Calculated properties

Q: What does DFT-r2SCAN give for Li2MgZr2N4 [R-3m]?
A: The net magnetic moment is 0.00 μB/formula unit.

Task: estimate the DFT-r2SCAN result for Zr2CuSi [I-4m2] (remark: the magnetic order is undecided).
Answer: net magnetic moment 0.00 μB/formula unit

Task: estimate the DFT-HSE06 result for Co2FeNi3 [P4/mmm] (remark: another spin order may be lower).
Answer: net magnetic moment 8.93 μB/formula unit

Task: estimate the DFT-PBE result for Y2Hf4O11 [C2].
Answer: net magnetic moment 0.00 μB/formula unit

Q: What does DFT-r2SCAN give for YbOsB2 [Pnma]?
A: The net magnetic moment is 0.00 μB/formula unit.

Q: What does r²SCAN+U give for mullite-type Bi2Ga2Al2O9?
A: The net magnetic moment is 0.00 μB/formula unit.

Task: estimate the r²SCAN+U result for Cs2Co3CrF12 [R-3m].
Answer: net magnetic moment 7.00 μB/formula unit

Task: estimate the DFT-r2SCAN result for BiCoO3 [Pnma].
Answer: net magnetic moment 0.00 μB/formula unit

Task: estimate the DFT-r2SCAN result for Rb2CrW2O8 [C2/m].
Answer: net magnetic moment 0.00 μB/formula unit

Q: What does r²SCAN+rVV10 give for wurtzite magnesium sulphide [P6_3mc]?
A: The net magnetic moment is 0.00 μB/formula unit.

Q: What does rVV10 give for V2Cr2Al5 [Immm] (remark: another spin order may be lower)?
A: The net magnetic moment is 1.79 μB/formula unit.

Q: What does r²SCAN+rVV10 give for Ti3Rh2In3 [P-62m]?
A: The net magnetic moment is 0.00 μB/formula unit.

Task: estimate the DFT-r2SCAN result for half-Heusler MnPdSb.
Answer: net magnetic moment 4.21 μB/formula unit

Q: What does DFT-r2SCAN give for NaAgPdSe2 [C2/m]?
A: The net magnetic moment is 0.00 μB/formula unit.

Q: What does DFT-r2SCAN give for Fe4Pt2Ni [I4mm] (remark: another spin order may be lower)?
A: The net magnetic moment is 12.32 μB/formula unit.

Task: estimate the DFT-r2SCAN result for Sc3Hf [Imm2].
Answer: net magnetic moment 1.3 μB/formula unit